Simulation summary

compound	space group	method	result
Pr3Re2N6	I4/mmm	r2SCAN	r2SCAN logarithmically averaged phonon energy ħω_log 10.7 meV; London magnetic penetration depth of the defect-free crystal from r2SCAN 71 nm; intrinsic coherence length ξ_0 from r²SCAN 17 nm; r2SCAN superconducting gap anisotropy on the Fermi surface 65 %; twice the first moment of the Eliashberg function α²F(ω) in r2SCAN 940 meV²
Y3Ge5	P-62c	r2SCAN	r2SCAN logarithmically averaged phonon energy ħω_log 14.3 meV; twice the first moment of the Eliashberg function α²F(ω) in r2SCAN 89 meV²
Mo6IrGe	Pm-3	r2SCAN	r2SCAN logarithmically averaged phonon energy ħω_log 18.7 meV; intrinsic London penetration depth 65 nm; intrinsic coherence length ξ_0 from r²SCAN 1129 nm; twice the first moment of the Eliashberg function α²F(ω) in r2SCAN 187 meV²
L12 LuGa3	-	r2SCAN	r2SCAN logarithmically averaged phonon energy ħω_log 12.8 meV; London magnetic penetration depth of the defect-free crystal from r2SCAN 33 nm; intrinsic coherence length ξ_0 from r²SCAN 362 nm; r2SCAN superconducting gap anisotropy on the Fermi surface 28 %; twice the first moment of the Eliashberg function α²F(ω) in r2SCAN 134 meV²